DFT results

Calculations on Si3Sn (Fm-3m) with PET-OMat-S (machine-learned potential) yield a unit cell volume of 291.9 Å³, a number of formula units Z of 4 and a volume per atom of 18.24 Å³.
Calculations on fluorite TiO2 (Fm-3m) with PBEsol yield a volume of the unit cell (12 atoms) of 109.4 Å³.
With r2SCAN+rVV10, we obtain for BaCrS$_2$ (P4/nmm, #129) a cell volume V (Z = 2) of 191.6 Å³.
With r²SCAN, we obtain for AlAuSiTe$_4$ (C2, #5) a unit cell volume of 468.6 Å³ and a number of formula units Z of 2.
Calculations on Al$_5$RhZr (P4/mmm, #123) with PET-OMAD-S (machine-learned potential) yield a conventional cell volume (7 atoms) of 116.5 Å³.
Calculations on PdSi$_2$Ta$_2$ (Immm, #71) with HSE06 yield a unit cell volume of 149.6 Å³, a number of formula units Z of 2 and a volume per atom of 14.96 Å³.
Calculations on Al$_2$BiO$_6$Ru (R3, #146) with PBE yield a cell volume V (hexagonal axes, Z = 3) of 325.0 Å³.
With r²SCAN, we obtain for MgO$_5$V$_2$ (Cmcm, #63) a unit cell volume of 403.5 Å³ and a number of atoms in the cell of 32.